Calculated properties

crystal; symmetry; functional; phonon energy ħω below which 50% of the resistivity ρ(77 K) arises [meV]
YNiIn; P6̄2m; r2SCAN; 13
Ca₂Ni₃Cu; R3̄m; r2SCAN; 17
Sc3RhGaAl2Ge2; Amm2; r2SCAN; 19